DFT results

Hf6ZrNb in Amm2 / r2SCAN / volume of the unit cell: 350.2 Å³ / number of formula units Z: 2 / volume per atom: 21.89 Å³
TlNaTeBr4Cl2 in C2 / PET-OMAD-S+D3(BJ) (machine-learned potential) (remark: doubtful: it relaxed to a cell whose proportions differ from the given one's by over 8%) / volume of the unit cell: 564.4 Å³ / number of atoms in the cell: 18
antifluorite diiridium phosphide / PBE / volume of the unit cell (Z = 4): 174.6 Å³
Ti2WIn in P4/mmm / optB86b-vdW / volume of the unit cell: 69.02 Å³ / number of atoms in the cell: 4
KCuS in Pnma / PBE / volume of the unit cell: 365.4 Å³ / number of formula units Z: 4 / volume per atom: 30.45 Å³
Ni2Ti3N3 in I4/mmm / PBEsol / volume of the unit cell (16 atoms): 156.8 Å³ / volume per atom: 9.800 Å³
Li2PtH3 in Immm / r2SCAN / volume of the unit cell (Z = 2): 111.0 Å³
KSn2AsBr2 in P-6m2 / PET-OMAD-S (machine-learned potential) / volume of the unit cell (6 atoms): 179.5 Å³